Simulation summary

Q: What does r2SCAN give for I6 Na2 Rb1 Sm1 in No. 146 (remark: 4f levels left out)?
A: The constant-volume temperature coefficient of the bandgap at 300 K is -1.65 meV/K, the fixed-lattice el-ph contribution to ΔE_g(ZPR) is -285 meV and the electron-phonon renormalization of the band gap at 300 K (fixed lattice) is -679 meV.

Q: What does r2SCAN give for wurtzite GaN?
A: The constant-volume temperature coefficient of the bandgap at 300 K is -0.29 meV/K, the fixed-lattice el-ph contribution to ΔE_g(ZPR) is -187 meV and the electron-phonon renormalization of the band gap at 300 K (fixed lattice) is -239 meV.

Task: estimate the r2SCAN result for andalusite (Al₂SiO₅).
Answer: temperature derivative of the energy gap at 300 K -0.75 meV/K, zero-point motion correction to the bandgap -848 meV, band-gap renormalisation ΔE_g at T = 300 K -943 meV, E_g(300 K) − E_g(0 K) -95 meV and average electronic permittivity ε_el 2.70

Task: estimate the r2SCAN result for rhombohedral BiAlO₃ in No. 161.
Answer: thermal-expansion term (dE_g/dT)_TE at 300 K 0.03 meV/K, band gap shift due to zero-point lattice expansion 12 meV and band gap shift at 300 K due to zero-point and thermal lattice expansion 17 meV

Q: What does r2SCAN give for Ba2 P1 Sb1 Zn1 in No. 11?
A: The constant-volume temperature coefficient of the bandgap at 300 K is -0.20 meV/K, the fixed-lattice el-ph contribution to ΔE_g(ZPR) is -53 meV and the electron-phonon renormalization of the band gap at 300 K (fixed lattice) is -97 meV.

Task: estimate the r2SCAN result for Sr3Al2As4 in C2/c.
Answer: thermal-expansion term (dE_g/dT)_TE at 300 K 0.10 meV/K, band gap shift due to zero-point lattice expansion 8 meV and band gap shift at 300 K due to zero-point and thermal lattice expansion 35 meV

Q: What does r2SCAN give for Mg2OS in Pmmn?
A: The thermal-expansion term (dE_g/dT)_TE at 300 K is -0.16 meV/K, the band gap shift due to zero-point lattice expansion is 14 meV and the band gap shift at 300 K due to zero-point and thermal lattice expansion is 65 meV.

Q: What does r2SCAN give for B2 O6 Sr3 in No. 167?
A: The constant-volume temperature coefficient of the bandgap at 300 K is -1.16 meV/K, the fixed-lattice el-ph contribution to ΔE_g(ZPR) is -596 meV and the electron-phonon renormalization of the band gap at 300 K (fixed lattice) is -805 meV.